DFT results

Zn3CdSSeTe2 (Cm)
functional: HSE06 hybrid DFT
mean nearest-neighbour (NN) distance of cadmium for a coordination number of 4: 2.706 angstrom
mean nearest-neighbour (NN) distance of zinc for a coordination number of 4: 2.547 angstrom